orthorhombic VGaSn in Pnma, tin-119 Mössbauer spectra by r²SCAN -> isomer shift (IS) at the Sn site relative to CaSnO3 or SnO2 2.10 mm/s, quadrupole splitting (QS) at the Sn site 1.98 mm/s, electric field gradient Vzz at Sn -23.1 ×10²¹ V/m²
CaAg2Sn2 in C2/m, 119Sn Mössbauer spectrum by r²SCAN -> isomer shift (IS) at the Sn site relative to CaSnO3 or SnO2 1.88 mm/s, quadrupole splitting (QS) at the Sn site -0.34 mm/s, electric field gradient Vzz at Sn 4.05 ×10²¹ V/m², tin electric field gradient (EFG) asymmetry parameter 0.04
half-Heusler HfPdSn in F-43m, tin-119 Mössbauer spectra by r²SCAN -> isomer shift (IS) at the Sn site relative to CaSnO3 or SnO2 1.49 mm/s, quadrupole splitting (QS) at the Sn site 0.00 mm/s
Mg2ZrSn in P4/mmm, 119Sn Mössbauer spectrum by r²SCAN -> isomer shift (IS) at the Sn site relative to CaSnO3 or SnO2 1.69 mm/s, quadrupole splitting (QS) at the Sn site -1.20 mm/s, electric field gradient Vzz at Sn 14.5 ×10²¹ V/m², tin electric field gradient (EFG) asymmetry parameter 0.01
orthorhombic Pd6Cu5Sn in Cmmm, tin-119 Mössbauer spectra by r²SCAN -> isomer shift (IS) at the Sn site relative to CaSnO3 or SnO2 1.45 mm/s, quadrupole splitting (QS) at the Sn site 0.03 mm/s
Rh2SnSb in P21/m, 119Sn Mössbauer spectrum by r²SCAN -> isomer shift (IS) at the Sn site relative to CaSnO3 or SnO2 1.72 mm/s, quadrupole splitting (QS) at the Sn site -0.71 mm/s, electric field gradient Vzz at Sn 7.55 ×10²¹ V/m², tin electric field gradient (EFG) asymmetry parameter 0.92
orthorhombic Sn2Te3 in Pnma, tin-119 Mössbauer spectra by r²SCAN+rVV10 -> isomer shift (IS) at the Sn site relative to CaSnO3 or SnO2 3.47 mm/s, quadrupole splitting (QS) at the Sn site 0.42 mm/s, electric field gradient Vzz at Sn -4.57 ×10²¹ V/m², tin electric field gradient (EFG) asymmetry parameter 0.78
tetragonal YPt7Sn2P2 in I4/mmm, tin-119 Mössbauer spectra by r²SCAN -> isomer shift (IS) at the Sn site relative to CaSnO3 or SnO2 2.12 mm/s, quadrupole splitting (QS) at the Sn site 0.37 mm/s, electric field gradient Vzz at Sn -4.46 ×10²¹ V/m², tin electric field gradient (EFG) asymmetry parameter 0.00
tetragonal SrMgPt2Sn in I-4m2, tin-119 Mössbauer spectra by r²SCAN -> isomer shift (IS) at the Sn site relative to CaSnO3 or SnO2 1.69 mm/s
BaGa3Sn in I4mm, 119Sn Mössbauer spectrum by r²SCAN -> isomer shift (IS) at the Sn site relative to CaSnO3 or SnO2 1.92 mm/s, quadrupole splitting (QS) at the Sn site 0.04 mm/s, electric field gradient Vzz at Sn -0.47 ×10²¹ V/m², tin electric field gradient (EFG) asymmetry parameter 0.00
tetragonal Mg5PdSn in P4/mmm, tin-119 Mössbauer spectra by r²SCAN -> isomer shift (IS) at the Sn site relative to CaSnO3 or SnO2 1.94 mm/s, quadrupole splitting (QS) at the Sn site -1.03 mm/s, electric field gradient Vzz at Sn 12.4 ×10²¹ V/m², tin electric field gradient (EFG) asymmetry parameter 0.00
RhSn in P213, 119Sn Mössbauer spectrum by r²SCAN -> isomer shift (IS) at the Sn site relative to CaSnO3 or SnO2 1.52 mm/s, quadrupole splitting (QS) at the Sn site 0.75 mm/s, electric field gradient Vzz at Sn -9.09 ×10²¹ V/m², tin electric field gradient (EFG) asymmetry parameter 0.00